Simulation summary

1. NbMoPt4 in Pmmm: PET-MAD-S 1.6 (machine-learned potential) cell volume V (6 atoms) 93.13 Å³
2. LaEuAl2O6 in R32: PBE cell volume V (hexagonal axes) 327.9 Å³, number of atoms in the cell 30
3. TiSnS4 in Cmmm: PBE cell volume V 267.0 Å³, number of formula units Z 2
4. Y5Ag2Bi in I4/mcm: r2SCAN+rVV10 cell volume V (Z = 4) 867.2 Å³